With r2SCAN, we obtain for Ca$_{2}$GaTe$_{4}$ [P2$_{1}$/m] (remark: doubtful: the result may have an error that comes from the set-up or the analysis) an average Ca-site bond length (first coordination sphere) of 3.451 angstrom.